Computed values

| Formula | Symmetry | Theory | Remark | Net moment per formula unit [μB] |
|---|---|---|---|---|
| cubic Mn₄FeRu₃Ni₄Ga₄ | #215 | r2SCAN | another spin order may be lower | 16.45 |